DFT results

Task: estimate the HSE12s result for tetragonal intermetallic V4TiNbGa4 (#83).
Answer: conventional cell volume 146.2 Å³ and number of formula units Z 1

Task: estimate the PBE0 result for hexagonal ScSeH (#187).
Answer: conventional cell volume 41.32 Å³ and number of atoms in the cell 3

Task: estimate the MACE-MPA-0 (machine-learned potential) result for rhombohedral LuTlSeTe (#160).
Answer: conventional cell volume (hexagonal axes) 378.2 Å³, number of formula units Z 3 and volume per atom 31.51 Å³

Task: estimate the PBE+U result for tetragonal gadolinium copper phosphide (GdCu8P4) (#87).
Answer: conventional cell volume 375.4 Å³ and number of atoms in the cell 26

Task: estimate the optB88-vdW result for L12 ScPt3 (Pm-3m).
Answer: conventional cell volume (4 atoms) 64.36 Å³

Task: estimate the r2SCAN+rVV10 result for tetragonal intermetallic Ba2Ag5Sn3 (#99).
Answer: conventional cell volume 261.8 Å³ and number of atoms in the cell 10

Task: estimate the PBE result for O3-NaScO2.
Answer: conventional cell volume (hexagonal axes) 144.1 Å³ and number of atoms in the cell 12

Task: estimate the r2SCAN result for Cs2NaAlF6 (Fm-3m).
Answer: conventional cell volume 632.8 Å³, number of atoms in the cell 40 and volume per atom 15.82 Å³

Task: estimate the r2SCAN result for trigonal BeB2N2 (#156).
Answer: conventional cell volume (5 atoms) 32.40 Å³

Q: What does PBEsol give for InGaSSe (Pmn21) (remark: doubtful: it relaxed to a cell whose proportions differ from the given one's by over 8%)?
A: The conventional cell volume (8 atoms) is 180.5 Å³.

Task: estimate the PET-OMAD-S (machine-learned potential) result for orthorhombic Cd4SnSe2Te3 (#44).
Answer: conventional cell volume (Z = 2) 515.8 Å³ and volume per atom 25.79 Å³

Q: What does PBEsol give for LiTl4Br3I2 (C2/m)?
A: The conventional cell volume is 693.6 Å³, the number of atoms in the cell is 20 and the volume per atom is 34.68 Å³.